First-principles data

ordered Hf<sub>0.5</sub>Zr<sub>0.5</sub>O<sub>2</sub> [Pc], V<sub>O</sub>–Y<sub>Hf</sub> center, long-range-ordered alloy
functional: PBE0
binding energy of the complex ((Y<sub>Hf</sub>-V<sub>O</sub>)[+] from Y<sub>Hf</sub>[-] + V<sub>O</sub>[2+], isolated defects minus complex): 0.67 eV
binding energy of the complex ((Y<sub>Hf</sub>-V<sub>O</sub>)[0] from Y<sub>Hf</sub>[-] + V<sub>O</sub>[+], isolated defects minus complex): 0.53 eV
binding energy of the complex ((Y<sub>Hf</sub>-V<sub>O</sub>)[-] from Y<sub>Hf</sub>[-] + V<sub>O</sub>[0], isolated defects minus complex): 0.06 eV
binding energy of the complex ((Y<sub>Hf</sub>-V<sub>O</sub>)[3-] from Y<sub>Hf</sub>[-] + V<sub>O</sub>[2-], isolated defects minus complex): -0.16 eV

HfO2 [Pca21], Sc on Hf's site next to Sr on Hf's site
functional: PBE0
remark: the host may rearrange around Sc_Hf–Sr_Hf(+2); the host may rearrange around Sr_Hf(+2)
binding energy of the complex ((Sc<sub>Hf</sub>-Sr<sub>Hf</sub>)[2+] from Sc<sub>Hf</sub>[0] + Sr<sub>Hf</sub>[2+], isolated defects minus complex): 0.52 eV

monoclinic ZrO2 [P21/c], N on O's site next to Y on Zr's site
functional: HSE06
binding energy of the complex (E<sub>F</sub> = E<sub>v</sub> + E<sub>g</sub>/2, isolated defects minus complex): -0.34 eV
binding energy of the complex (n-type limit, E<sub>F</sub> = E<sub>c</sub>, isolated defects minus complex): -0.34 eV
binding energy of the complex (neutral pair from neutral constituents, isolated defects minus complex): 1.77 eV

low quartz (silica), F<sub>i</sub>–P<sub>Si</sub> center
functional: HSE06
remark: P_Si–F_i(0) is lower with its parts further apart; F_i can rearrange into a lower defect
binding energy of the complex ((P<sub>Si</sub>-F<sub>i</sub>)[0] from P<sub>Si</sub>[+] + F<sub>i</sub>[-], isolated defects minus complex): 1.12 eV

β-gallium oxide, F<sub>O</sub>–C<sub>O</sub> center
functional: PBE0
binding energy of the complex ((C<sub>O</sub>-F<sub>O</sub>)[+] from C<sub>O</sub>[0] + F<sub>O</sub>[+], isolated defects minus complex): 0.12 eV
binding energy of the complex ((C<sub>O</sub>-F<sub>O</sub>)[-] from C<sub>O</sub>[2-] + F<sub>O</sub>[+], isolated defects minus complex): 1.50 eV